First-principles data

BaLaAuTeSe2 (space group Cmcm) by r²SCAN+rVV10 (remark: elastically unstable) → elastic tensor component C44 -16.6 GPa, elastic tensor component C55 21.3 GPa, elastic tensor component C66 30.2 GPa
R-3 CaMgC2O6(10-14) on P63mc PbI2(0001) [4H polytype] by r²SCAN+rVV10 → separation work 0.275 J/m², shortest distance across the interface 3.40 Å, interfacial dipole energy 0.181 eV
ZnSiOx glass (Zn:Si = 79:21) by r²SCAN+rVV10 (remark: a learned potential made the glass; this method failed its lab check; its conductivities tend to be low) → harmonic Allen-Feldman heat conductivity at 300 K 0.674 W/mK, heat diffusivity at 300 K 0.268 mm²/s
Cr23C6-type Fe23B6 by r²SCAN → largest atomic magnetic moment 3.08 μB, Js 2.21 T, magnitude of the spin polarization at the Fermi level 37 %, energetic preference for ferromagnetism over the lowest-lying alternative ordering 51 meV per magnetic atom [experimental value: saturation magnetisation = 1.696 T]
RbClF2 (space group R-3m) by GGA-PBEsol → C11 22.52 GPa, C12 13.02 GPa, C13 13.07 GPa, C33 20.11 GPa, C44 -1.26 GPa
ZrMoSe3Te (space group P3m1) by LDA+SOC (remark: doubtful: it includes the strain energy of another functional's geometry) → ΔHf -0.8 eV atom⁻¹
Ti3RuS6 (titanium ruthenium sulfide) (space group R-3) by r²SCAN → Ru–S nearest-neighbor distance 2.39 Å, Ti–S nearest-neighbor distance 2.42 Å
Pd2AgZn intermetallic (space group Fm-3m), at 8 gigapascals by HSE → average DOS within approximately ±0.2 eV of the Fermi level 0.123 states/eV per atom
TaRh5Al4 intermetallic (space group P4/mmm) by r²SCAN → electric field gradient Vzz at Ta -1.76 ×10²¹ V/m², EFG asymmetry parameter η at the Ta site 0.00, magnitude of CQ(Ta) 135 MHz, Ta NQR frequency ν_NQR (highest line) 28.9 MHz
C12H23NO4 (space group Cc) by HSE → theoretical band gap Eg 6.7 eV
CsRb2InI6 (cesium rubidium indium iodide) (space group R3) by r²SCAN → static εr 6
Ti4NiRh intermetallic (space group P4/mmm) by r²SCAN → ⟨q_Bader⟩(Ni) -1.43 e, ⟨q_Bader⟩(Rh) -1.60 e
BaCaZr2O6 (barium calcium zirconium oxide) (space group I4mm) by HSE (remark: without LO-TO splitting) → highest-frequency Γ mode without LO–TO splitting 829 1/cm
Cs3HoSc2Te6 (cesium holmium scandium telluride) (space group C2/m) by r²SCAN+rVV10 → Sc–Te nearest-neighbor distance 2.97 Å, Ho–Te nearest-neighbor distance 3.06 Å, Cs–Te nearest-neighbor distance 3.71 Å
YRhPdIn intermetallic (space group F-43m) by r²SCAN (remark: metallic, and in good metals electrons carry most of the heat) → B/G 6.61, longitudinal speed of sound 4.06 km s⁻¹, vt 1.44 km s⁻¹, average sound velocity 1.64 km s⁻¹, characteristic Debye temperature Θ 184 K, glass limit of κ_lat 0.55 W/mK
antiperovskite Lu3AlC (space group Pm-3m) by r²SCAN → modulus of rigidity 82 GPa, Young's modulus 191 GPa